Calculated properties

| Formula | Space group | Case | Method | Electronic specific heat coefficient C$_{el}$/T [mJ/(mol K²)] |
|---|---|---|---|---|
| Sn1 Ti1 Zr1(001) surface | No. 129 | 7.7 Å thick | PBEsol+DMFT | 5.250 |